Crystal; Symmetry; System; Method; Remark; Result
cobalt aluminum silicide (Co4Al3Si); P4/mmm, no. 123; -; PET-OMat-S (machine-learned potential); -; lowest optical phonon at the zone centre (negative if imaginary) 118.5 cm⁻¹
amorphous O0.6Ga0.4; -; substitutional sulfur on the gallium site (S_Ga); HSE06 hybrid DFT; "this method missed its lab check; a learned potential made the glass"; "standard deviation over sites of the vertical level above valence band (charge +2 to +1) 0.42 eV; standard deviation over sites of the vertical level above valence band (charge 0 to +1) 0.35 eV"
lanthanum indium antimonide (LaIn2Sb); P4/mmm, no. 123; -; r2SCAN+rVV10; -; "colour CIELAB (L*) 85; colour CIELAB (a*) 4; colour CIELAB (b*) 8; colour CIELAB (C*) 9"
Ca3DySb3; Cc; -; r2SCAN+rVV10; -; volume 29.3 Å³/atom
La2CoPt3Si4; P-4m2; -; r2SCAN meta-GGA; -; "electrons per atom (filled shells, Pt 5d) 8.9; band centre from the Fermi level (filled shells, Pt 5d) -4.39 eV; electrons per atom (filled shells, Si 3p) 2.9; band centre from the Fermi level (filled shells, Si 3p) -3.77 eV"
intermetallic PdNi2Ga; P4/mmm, no. 123; under biaxial strain of -1.6% in the (110) plane; HSE06 hybrid DFT; doubtful: it relaxed to a cell whose proportions differ from the given one's by over 8%; lowest optical phonon at the zone centre (negative if imaginary) 118.6 cm⁻¹
Cm2O3; P-3m1; -; HSE06 hybrid DFT; -; theoretical band gap 4.31 eV
strontium cobalt nickel oxide (SrCoNi3O8); R-3m, no. 166; -; PBEsol+DMFT; -; "largest lasting moment of a d shell in the paramagnet 0.354 μB; largest instantaneous moment of a d shell 1.241 μB; mass enhancement of the quasiparticles 1.510"
wolframite-type NiWO4; -; -; HSE06 hybrid DFT; -; "free path beyond which half of the heat is carried at 300 K by the Boltzmann equation in HSE06 30.4 nm; share of the heat-carrying phonons' scattering that is by four-phonon collisions at 300 K by the Boltzmann equation in HSE06 3.8 %; rise in the lattice thermal conductivity in HSE06 at 300 K with one isotope of each element 0.76 %"
Sc8P3NS3; R-3m; -; r2SCAN meta-GGA; -; "interband ε2 (0.5 eV) 40; interband ε2 (0.75 eV) 15; interband ε2 (1 eV) 15; interband ε2 (1.25 eV) 13; interband ε2 (1.5 eV) 8.2; interband ε2 (2 eV) 4.9"
Nb3AsTe3; P63/m, no. 176; -; r2SCAN meta-GGA; -; "electron phonon coupling lambda 0.29; three lowest branches share of lambda 12 %; superconducting temperature 0.00 K; superconducting temperature anisotropic 0.00 K; Sommerfeld coefficient with phonon enhancement 6.9 mJ/(K² mol of formula units); states of both spins at Fermi level 0.33 per eV per atom"
MoIr; Pm-3m; -; PBEsol+DMFT; -; "largest lasting moment of a d shell in the paramagnet 0.278 μB; largest instantaneous moment of a d shell 1.808 μB; mass enhancement of the quasiparticles 1.121"